First-principles data

SrIn2O4(100) [Pnma] covered by TaSb2(10-1) [C2/m] was studied in r²SCAN+rVV10, where its shortest interatomic distance across the interface equals 1.82 Å and its interfacial dipole energy equals 0.11 eV.
Bi4Ge3O12(100) [I-43d] covered by GeO2(10-11) [P3121] was studied in r²SCAN+rVV10, where its shortest interatomic distance across the interface equals 1.73 Å.
Within r²SCAN+rVV10, MgAs4(100) [P41212] covered by YSi2(10-11) [P6/mmm] is found to have a shortest interatomic distance across the interface of 2.33 Å and an interfacial dipole energy of -0.330 eV.
P42/mnm IrO2(100) on Pm-3m CsPbCl3(110) was studied in r²SCAN+rVV10, where its shortest interatomic distance across the interface equals 2.24 Å and its interfacial dipole energy equals 1.23 eV.
Within r²SCAN+rVV10, NaI(100) [Fm-3m] covered by Ti2AlC(0001) [P63/mmc], lattice match 2 is found to have a shortest interatomic distance across the interface of 2.89 Å and an interfacial dipole energy of 3.01 eV.
Within r²SCAN+rVV10, LaCuOSe(101) [P4/nmm] covered by Ni3Si(111) [Pm-3m] is found to have a shortest interatomic distance across the interface of 1.94 Å and an interfacial dipole energy of 1.41 eV.
AlN(10-10) [P63mc] covered by Ta5B6(010) [Cmmm] was studied in r²SCAN+rVV10, where its shortest interatomic distance across the interface equals 1.57 Å.
AgInO2(01-12) [R-3m] covered by RuAl(100) [Pm-3m] was studied in r²SCAN+rVV10, where its shortest interatomic distance across the interface equals 1.99 Å and its interfacial dipole energy equals -0.22 eV.
PbZrO3(001) [Pbam] covered by Cr(100) [Im-3m] was studied in r²SCAN+rVV10, where its shortest interatomic distance across the interface equals 1.97 Å and its interfacial dipole energy equals 1.64 eV.
Within r²SCAN+rVV10, PbTiO3(210) [P4mm] covered by PtSn2(111) [Fm-3m] is found to have a shortest interatomic distance across the interface of 2.08 Å and an interfacial dipole energy of 0.49 eV.
Ba2OTe(001) [P4/nmm] covered by V(111) [Im-3m] was studied in r²SCAN+rVV10, where its shortest interatomic distance across the interface equals 2.85 Å and its interfacial dipole energy equals 1.61 eV.
Within r²SCAN+rVV10, GaN(11-20) [P63mc] covered by Ag(111) [Fm-3m] is found to have a shortest interatomic distance across the interface of 2.35 Å and an interfacial dipole energy of 0.119 eV.
Pnma Cr3C2(100) on P63/mmc Al5C3N(0001) was studied in r²SCAN+rVV10, where its shortest interatomic distance across the interface equals 1.97 Å and its interfacial dipole energy equals 1.29 eV.
Within r²SCAN+rVV10, R-3m HgIn(01-12) on Fm-3m K2PtCl6(100) is found to have a shortest interatomic distance across the interface of 2.80 Å and an interfacial dipole energy of -0.13 eV.
Within r²SCAN+rVV10, P-6m2 NbN(10-10) on F-43m ZnTe(110) is found to have a shortest interatomic distance across the interface of 2.04 Å and an interfacial dipole energy of 0.426 eV.
PbSe(100) [Fm-3m] covered by Ir4Si5(001) [P21/m] was studied in r²SCAN+rVV10, where its shortest interatomic distance across the interface equals 2.45 Å.